Simulation summary

r2SCAN run on PaTaN3 (Cmcm) finished: conventional cell volume (Z = 4) = 243.2 Å³, volume per atom = 12.16 Å³
PBEsol run on In3P2As (Cc) finished: conventional cell volume = 631.0 Å³, number of atoms in the cell = 24
r2SCAN run on Nb5Al3C (P6_3/mcm) finished: conventional cell volume = 282.1 Å³, number of atoms in the cell = 18
r2SCAN+U run on MgVO3 (P-1) finished: conventional cell volume = 100.0 Å³, number of formula units Z = 2
LDA run on PtO(SO4) (C2/c) finished: conventional cell volume = 324.2 Å³, number of formula units Z = 4
r2SCAN run on Sr2P (Fd-3m) finished: conventional cell volume = 2023 Å³, number of formula units Z = 16
r2SCAN+rVV10 run on HgZnSe2 (P-4m2) finished: conventional cell volume (4 atoms) = 102.0 Å³
WC run on Fe6SiSnGe (P-6) finished: conventional cell volume (Z = 1) = 114.7 Å³
PBEsol run on BaLaAl2O6 (P4/mmm) finished: conventional cell volume = 113.7 Å³, number of atoms in the cell = 10, volume per atom = 11.37 Å³
r2SCAN+rVV10 run on La2NiAlO6 (R-3) finished: conventional cell volume (hexagonal axes) = 330.8 Å³, number of atoms in the cell = 30
r2SCAN run on AuSi (C2/m) finished: conventional cell volume = 150.6 Å³, number of atoms in the cell = 8
r2SCAN run on V3B2 (P4/mbm) finished: conventional cell volume = 98.01 Å³, number of atoms in the cell = 10